First-principles data

2H-SnS2 (P-3m1) | AMSET without the carriers' screening of phonons (r2SCAN's bands fitted to HSE06's, with spin-orbit coupling) | AMSET-predicted Seebeck coefficient α at nh = 10¹⁹ cm⁻³ and T = 600 K 485 μV/K | polar optical phonon scattering rate of holes in the pure crystal at 600 K 255.4 per ps | POP share of the total hole scattering rate at 600 K (pure crystal) 82 %